Calculated properties

Nb14Ba4O23 (space group No. 65); r2SCAN meta-GGA; second-order elastic constant C11: 295 GPa; second-order elastic constant C12: 111 GPa; second-order elastic constant C13: 94.7 GPa; second-order elastic constant C22: 307 GPa; second-order elastic constant C23: 88.5 GPa; second-order elastic constant C33: 464 GPa
CuZnCr4Te8 (space group F-43m); r2SCAN+rVV10; second-order elastic constant C11: 93.4 GPa; second-order elastic constant C12: 46.9 GPa; second-order elastic constant C44: 23.1 GPa
AlAgTeS (space group No. 9); r2SCAN+rVV10 and r2SCAN; second-order elastic constant C44: 27.5 GPa; second-order elastic constant C55: 24.6 GPa; second-order elastic constant C66: 13.4 GPa; second-order elastic constant C15: -4.6 GPa; second-order elastic constant C25: 2.6 GPa; second-order elastic constant C35: -2.5 GPa
NbTi (space group No. 11); r2SCAN meta-GGA; second-order elastic constant C46: -4.8 GPa